First-principles data

Task: estimate the DFT (PBEsol) result for Ca2MoWO8 (space group I-4, #82).
Answer: birefringence (extraordinary less ordinary index) 0.019

Q: What does DFT (PBEsol) give for ScInAl2N4 (space group R3m, #160)?
A: The birefringence (extraordinary less ordinary index) is -0.003.